First-principles data

- Li3Cd in Fm-3m: SCAN volume of the conventional unit cell 287.3 Å³, number of formula units Z 4
- Ir4Pt2NiPdSi8 in Cm, No. 8: PET-OMat-S (machine-learned potential) cell volume V (32 atoms) 464.6 Å³, volume per atom 14.52 Å³
- YPd2Al3 in P6/mmm, No. 191: r²SCAN cell volume (6 atoms) 104.6 Å³
- Ag2Mg2O3 in I41/amd: r2SCAN+rVV10 volume of the conventional unit cell (Z = 4) 390.6 Å³, volume per atom 13.95 Å³
- TaMn2 in Fd-3m: r²SCAN cell volume (24 atoms) 330.7 Å³
- GeZrO3 in R3m, No. 160: r2SCAN0 unit cell volume (hexagonal axes) 212.0 Å³, number of formula units Z 3
- V4MnFe in C2/m, No. 12: r²SCAN volume of the conventional unit cell 153.5 Å³, number of atoms in the cell 12
- HfTiN in Cmmm, No. 65: PBE unit cell volume (Z = 4) 168.6 Å³
- InBNAs in P3m1: rev-vdW-DF2 cell volume V (Z = 2) 119.3 Å³
- PdAu in P-3m1, No. 164: r²SCAN volume of the unit cell 65.16 Å³, number of formula units Z 2
- HfTaCo2H6 in Amm2: r²SCAN volume of the conventional unit cell (20 atoms) 146.4 Å³
- LaMnZn2 in P4/mmm: PBEsol volume of the unit cell (Z = 1) 73.49 Å³, volume per atom 18.37 Å³
- Fe3Pt2Ni3 in P4mm, No. 99: LDA volume of the conventional unit cell 93.27 Å³, number of atoms in the cell 8
- Ba2OTe in R-3m, No. 166: SevenNet-0 (machine-learned potential) unit cell volume (hexagonal axes) 379.3 Å³, number of formula units Z 3
- MoAlN2 in P3m1, No. 156: PET-MAD-S 1.6 (machine-learned potential) cell volume V 44.34 Å³, number of formula units Z 1, volume per atom 11.08 Å³
- Ca2VMoN4 in P63/mmc: r²SCAN unit-cell volume (Z = 2) 176.8 Å³, volume per atom 11.05 Å³
- anhydrous zinc sulfate in F-43m, No. 216: r2SCAN+rVV10 cell volume 470.3 Å³, number of formula units Z 4
- Hf4AuInC2 in P-6m2, No. 187: r²SCAN conventional cell volume 135.8 Å³, number of atoms in the cell 8
- dibarium germanate in Fddd, No. 70: SCAN+rVV10 cell volume V (Z = 8) 1021 Å³
- chromatite (calcium chromate(VI)): r²SCAN cell volume V (24 atoms) 330.9 Å³
- W5Ge3 in I4/mcm, No. 140: PBEsol cell volume 485.1 Å³, number of atoms in the cell 32
- HgZn3Te4 in Amm2: Stillinger-Weber (force field) volume of the unit cell (16 atoms) 473.8 Å³
- tungstic oxide in Cmcm, No. 63: r²SCAN unit cell volume (Z = 4) 223.5 Å³
- LaAlBr in P-3m1: r2SCAN+rVV10 cell volume V 181.8 Å³, number of atoms in the cell 6